| compound | space group | system | theory | remark | result | experiment |
|---|---|---|---|---|---|---|
| hexagonal CsNiH3 | P63/mmc | - | r²SCAN shifted to the HSE06 gap | - | refractive index extrapolated to infinite wavelength 2.11; electronic dielectric constant 4.44; optical constant n at 589 nm 2.34; Δn(λ → ∞) 0.712; birefringence Δn at 589 nm 1.104; direct-transition absorption onset at α = 1 × 10⁴ cm⁻¹ 3.04 eV | - |
| rhombohedral ScIn3AlN5 | R3m | - | DFT (PBEsol) | without LO-TO splitting | highest phonon wavenumber at q = 0 (without LO–TO splitting) 723 cm-1 | - |
| anatase-type zirconium(IV) oxide | - | -1.2% biaxial strain in the (110) plane | HSE06+BSE | - | binding energy E_b of the lowest-energy direct exciton 0.508 eV; energy of the first bright exciton 5.197 eV; refractive index n at 589 nm with electron-hole interaction 2.152 | unstrained ZrO2 (phase not stated): refractive index 2.2 (average index) |
| monoclinic BaCuPuSe4 | P21/m | - | r²SCAN+rVV10 | - | Pu spin moment magnitude (with SOC) 4.26 μ_B; total spin magnetic moment with spin-orbit coupling 4.07 μB per formula unit | - |
| tetragonal ZrPd5P | P4/mmm | - | DFT (r2SCAN) | - | bare conduction-electron plasma energy E_p 2.81 eV; solar-weighted absorptance of an optically thick sample 44 %; visible light transmission (VLT) through a 10 nm film 15 %; hyperbolic bandwidth 0.00 eV; average interband contribution to Im(ε) in the 800–2500 nm range 27 | - |
| TaFeRuGa | F-43m | - | DFT (r2SCAN) | - | electron DOS effective mass 5.6 m₀; effective DOS N_c (T = 300 K) 3.3e+20 per cm³; E_CB2 − E_CB1 0.00 eV; m_h* 0.29 m₀; hole density-of-states effective mass 0.67 m₀; valence-band effective DOS at 300 K 1.4e+19 per cm³ | - |
| 4H-NbSe2 | P-6m2 | - | GFN1-xTB (tight binding) | doubtful: it relaxed to a cell whose proportions differ from the given one's by over 8% | electronic DOS in a window of about ±0.4 eV centered on the Fermi energy 1.122 states/eV per atom | - |
| monoclinic Na2ScTiS4 | P2/m | - | r²SCAN shifted to the HSE06 gap | - | refractive index extrapolated to infinite wavelength 2.45; electronic dielectric constant 6.01; optical constant n at 589 nm 3.21; Δn(λ → ∞) 0.372; birefringence Δn at 589 nm 2.230; direct-transition absorption onset at α = 1 × 10⁴ cm⁻¹ 1.97 eV | - |
| MnSe | P4/nmm | - | r²SCAN+rVV10 shifted to the HSE06 gap | - | direct-transition absorption onset at α = 1 × 10⁴ cm⁻¹ 3.05 eV; theoretical onset energy in excess of the band gap E_g 0.48 eV; direct-transition absorption onset at α = 10 × 10⁴ cm⁻¹ 3.24 eV; α_direct at λ = 589 nm 0.00 per μm; maximum theoretical PV efficiency for a 0.5-micrometer-thick absorber (direct absorption only) 3.3 % | - |
| cubic HfMn | Fd-3m | - | DFT (r2SCAN) | - | formation energy from the elements -0.1 eV atom⁻¹ | - |
| orthorhombic TaNiTe2 | Pmna | - | r²SCAN+D3(BJ) | - | electronic DOS in a window of about ±0.4 eV centered on the Fermi energy 0.431 states/eV per atom | - |
| ZnAl4As4S | R3m | +2.4% biaxial strain in the (0001) plane, other dimensions held | DFT (r2SCAN) | - | theoretical energy band gap 1.8 eV | - |
| rhombohedral Rb3K3PbI8 | R-3m | - | r²SCAN+rVV10 | - | mean atomic volume 48 Å³ per atom | - |
| C12H4Br4O2 | P21/c | at 2 GPa | r²SCAN+D3(BJ) | - | lattice parameter a 4.594 Å; unit cell dimension b 10.44 Å; unit cell dimension c 12.32 Å; ρ_calc 2.899 g/cm^3; nearest-neighbor distance averaged over all atoms 1.329 Å; smallest first-neighbour distance of carbon 1.078 Å | - |
| Ca4Ni3C5 | C2/m | holes | r²SCAN+SOC | The undoped crystal's own electrons and holes change the coefficient by 10 μV/K or more up to 10²¹ per cm³ at 300 K, up to 10²¹ at 600 K and up to 10²¹ at 900 K, and the second set's often at heavier doping and lower temperature too. Those values, of which some even have their sign reversed, hang on the overlap, and on giving electrons and holes the same relaxation time. r2SCAN can close a real gap. HSE06 gives these bands no gap | S (300 K, doping 1e+18 cm⁻³) -4 μV K⁻¹; S (300 K, doping 1e+19 cm⁻³) -4 μV K⁻¹; S (300 K, doping 1e+20 cm⁻³) -4 μV K⁻¹; S (300 K, doping 1e+21 cm⁻³) -6 μV K⁻¹ | - |
| ZrWO5 | C2/c | - | hybrid DFT (HSE06) | - | formation energy from the elements -2.7 eV atom⁻¹ | - |
| tetragonal Mg2CdZn2S5 | I-4m2 | - | DFT (r2SCAN) | - | vibrational free energy at 50 K 40 meV per atom; vibrational free energy at 100 K 37 meV per atom; vibrational free energy at 200 K 21 meV per atom; vibrational free energy at 600 K -126 meV per atom; vibrational free energy at 1000 K -344 meV per atom | - |
| tetragonal Ni4Pt5Ag | P4/mmm | - | DFT (r2SCAN) | - | absorption cross section per particle volume (C_abs/V) for a small sphere immersed in water, 400 to 700 nm 14 μm²/μm³; absorption cross section per particle volume (C_abs/V) for a small sphere immersed in water, 700 to 1350 nm 3.2 μm²/μm³ | - |
| orthorhombic gold monofluoride | Pnma | - | r²SCAN+rVV10 | - | gold phonon band centre 126 cm-1; fluorine phonon band centre 282 cm-1 | - |
| rhombohedral CrTi3S8 | R-3m | - | r²SCAN+rVV10 | metallic, and in good metals electrons carry most of the heat | B/G ratio 2.25; longitudinal acoustic velocity 4.37 km/s; shear sound velocity 2.31 km/s; mean sound velocity v_m 2.58 km/s; θ_D 286 K; amorphous limit of the lattice thermal conductivity 0.69 W/m·K | - |
| monoclinic Zr2TiWN4 | C2/m | - | DFT (r2SCAN) | - | mean atomic volume 11 Å³ per atom | - |
| orthorhombic Ir3Co4 | Immm | at 9 GPa | PBEsol+DMFT | - | largest persistent d-electron local moment in the paramagnet 0.420 μ_B; largest equal-time local magnetic moment of any d shell 1.537 μ_B; mass enhancement factor 1.550 | - |
| cubic Ba2TaMoO6 | Fm-3m | at 10 GPa | DFT (PBEsol) | - | lattice parameter a 7.967 Å; ρ_calc 8.506 g/cm^3; nearest-neighbor distance averaged over all atoms 2.155 Å; ⟨d⟩ from the Ta site to its 6 NNs 1.988 Å | - |
| cubic Au5Cd8 | I-43m | - | r²SCAN, harmonic | - | highest q = 0 phonon frequency from the analytic part of the r2SCAN dynamical matrix 158 cm-1; phonon ω_min (r2SCAN, negative if imaginary, else 0) -23 cm-1; lowest Γ-point optical phonon frequency (r2SCAN, negative if imaginary) -23 cm-1; highest phonon frequency calculated with r2SCAN 165 cm-1; softest cell-doubling zone-boundary phonon in r2SCAN (imaginary frequencies given as negative) -11 cm-1 | - |